Calculated properties

Task: estimate the PBE result for Pt2Al in #225.
Answer: calculated density 14.03 g/cm3, energy above the convex hull of competing phases 59 meV/atom, atomization energy per atom 5.63 eV atom⁻¹ and electronic DOS g(E_F) 0.34 per eV per atom

Q: What does r2SCAN give for U3CS in #156?
A: The calculated density is 13.62 g/cm3, the atomization energy per atom is 6.00 eV atom⁻¹ and the electronic DOS g(E_F) is 1.153 per eV per atom.

Task: estimate the r2SCAN result for eulytine (Bi4Si3O12).
Answer: calculated density 6.74 g/cm3, energy above the convex hull of competing phases -24 meV/atom and atomization energy per atom 5.19 eV atom⁻¹
In the lab, it shows a density of 6.6 g/cm³ (eulytite, 298 K, specific gravity).

Q: What does PBE give for ZrV2H4 in #88?
A: The calculated density is 5.58 g/cm3, the energy above the convex hull of competing phases is 18 meV/atom, the atomization energy per atom is 4.05 eV atom⁻¹ and the electronic DOS g(E_F) is 0.55 per eV per atom.

Task: estimate the r²SCAN+U result for RuVO5 in #63.
Answer: calculated density 3.60 g/cm3 and energy above the convex hull of competing phases 13 meV/atom

Q: What does r²SCAN+rVV10 give for NH4FeCl3 in #8?
A: The calculated density is 2.44 g/cm3, the energy above the convex hull of competing phases is -3 meV/atom and the atomization energy per atom is 3.41 eV atom⁻¹.

Q: What does r2SCAN give for Pt3AlO2 in #164?
A: The calculated density is 14.80 g/cm3, the energy above the convex hull of competing phases is 95 meV/atom, the atomization energy per atom is 5.76 eV atom⁻¹ and the electronic DOS g(E_F) is 0.47 per eV per atom.

Q: What does r2SCAN give for CsTlTiO3 in #63?
A: The calculated density is 5.92 g/cm3, the energy above the convex hull of competing phases is 2 meV/atom and the atomization energy per atom is 5.01 eV atom⁻¹.

Q: What does PBE give for TaPtSn in #216?
A: The calculated density is 13.16 g/cm3, the energy above the convex hull of competing phases is 260 meV/atom, the atomization energy per atom is 5.82 eV atom⁻¹ and the electronic DOS g(E_F) is 1.38 per eV per atom.

Task: estimate the r²SCAN+U result for LaBiMoO6 in #54.
Answer: calculated density 6.83 g/cm3 and energy above the convex hull of competing phases 13 meV/atom

Task: estimate the r2SCAN result for Sc2MgAs2 in P4/mbm.
Answer: calculated density 4.52 g/cm3, atomization energy per atom 4.24 eV atom⁻¹ and electronic DOS g(E_F) 0.138 per eV per atom

Task: estimate the r2SCAN result for Li6Ba2Cd in P4/mmm.
Answer: calculated density 2.61 g/cm3, energy above the convex hull of competing phases 33 meV/atom, atomization energy per atom 1.68 eV atom⁻¹ and electronic DOS g(E_F) 0.56 per eV per atom